Calculated properties

Calculations on a vertical PtSeS/HfSSe heterostructure of monolayers with r2SCAN+rVV10 yield an interface binding energy of 14.57 meV Å⁻², an interlayer distance of 3.349 Å and an interface dipole Δ of 0.047 eV.
With r2SCAN+rVV10, we obtain for PtTeSe on MoSTe (remark: unreliable, as it has next to no gap) an interface binding energy of 16.7 meV Å⁻² and an interlayer distance of 3.62 Å.
Calculations on a vertical Ca(OH)2/PtSe2 heterostructure of monolayers with r2SCAN+rVV10 yield an interface binding energy of 12.6 meV Å⁻², an interlayer distance of 2.38 Å and an interface dipole Δ of -0.245 eV.
Calculations on a vertical BiI3/BiClTe heterostructure of monolayers with r2SCAN+rVV10 yield an interface binding energy of 9.68 meV Å⁻², an interlayer distance of 3.764 Å and an interface dipole Δ of -0.021 eV.